| compound | space group | functional | conventional cell volume [Å³] | number of atoms in the cell |
|---|---|---|---|---|
| NaClF2 | P6_3/mmc | r²SCAN | 132.2 | 8 |